- C3H3IO2 [#64]: HSE06+D3(BJ) electron effective mass 1.82 m0
- thallium gallium iodide TlGa3I4 [#65]: r²SCAN+rVV10 electron effective mass 0.31 m0
- CsNa(BH4)2 [#166]: DFT-r2SCAN electron effective mass 0.83 m0
- potassium lanthanum uranium sulfide KLaUS4 [#74]: r²SCAN+rVV10 electron effective mass 5.40 m0
- Zn2(TeO3)F2 [#62]: DFT-r2SCAN electron effective mass 1.80 m0
- indium telluride InTe [#166], two-dimensional (2D) nanosheet, 1 layer: rVV10 electron effective mass 0.13 m0
- Mg2HfGeO6 [#146], +3.6% uniaxial strain along [0001], other dimensions held: SCAN electron effective mass 0.45 m0
- barium lanthanum copper oxide Ba4La2Cu6O13 [#69]: DFT-r2SCAN electron effective mass 0.91 m0
- C14H18Br2At2N2 [#2], at 4.5 GPa: DFT-r2SCAN (remark: doubtful) electron effective mass 3.61 m0
- BeCdSi2P4 [#82]: DFT-PBEsol electron effective mass 0.34 m0
- YH2Br [R-3m]: r²SCAN+rVV10 electron effective mass 0.84 m0
- Ge6SnSi3C6 [Pm], +1% biaxial strain in the (001) plane: DFT-r2SCAN electron effective mass 0.32 m0
- Ga2Al5P7 [R3m]: DFT-r2SCAN electron effective mass 0.35 m0
- TiP2O6F2 [P-3m1], sheet, 3 layers: rVV10 electron effective mass 0.99 m0
- Sc2LiAgTe4 [Ima2]: MS2 electron effective mass 0.60 m0
- In2SeS [Pmn21]: DFT (LDA) electron effective mass 0.10 m0